First-principles data

Task: estimate the DFT (r2SCAN) result for CsCo2Se2 [I4/mmm].
Answer: K/G 1.49, longitudinal acoustic velocity 3.59 km s⁻¹, shear-wave speed c_s 2.14 km s⁻¹, Debye-averaged speed of sound 2.37 km s⁻¹, characteristic Debye temperature Θ 246 K and minimum lattice thermal conductivity κ_min 0.54 W m⁻¹ K⁻¹

Task: estimate the r²SCAN+rVV10 result for cubic ErNiSb(100) with a B1 MgO(100) overlayer.
Answer: separation work 0.806 J/m², minimum atom–atom distance between film and substrate 2.00 angstrom and interfacial dipole shift -1.38 eV

Task: estimate the r²SCAN+SOC result for holes in the valence band of mercury(II) bromide [P-3m1].
Answer: thermoelectric power (TEP) at 600 K with doping of 1e+18 per cubic centimetre 787 μV/K, thermoelectric power (TEP) at 600 K with doping of 1e+19 per cubic centimetre 590 μV/K, thermoelectric power (TEP) at 600 K with doping of 1e+20 per cubic centimetre 396 μV/K and thermoelectric power (TEP) at 600 K with doping of 1e+21 per cubic centimetre 223 μV/K

Q: What does DFT (r2SCAN) give for Ba2Pd4Si3 [Cmce]?
A: The ρλ along the worst axis is 52.6 ×10⁻¹⁶ Ω m².